Computed values

When Ba2PdO3 [Immm] is calculated with WC, the cell volume V is 206.2 Å³ and the number of atoms in the cell is 12.
We ran r2SCAN on orthorhombic Y₂Nb₃Ge₄ [Pnma] and found that its volume of the conventional unit cell (Z = 4) is 680.4 Å³ and its volume per atom is 18.90 Å³.